| Formula | Space group | Functional | Unit cell volume [Å³] | Number of atoms in the cell |
|---|---|---|---|---|
| simple cubic bismuth | Pm-3m | vdW-DF3-opt2 | 34.52 | 1 |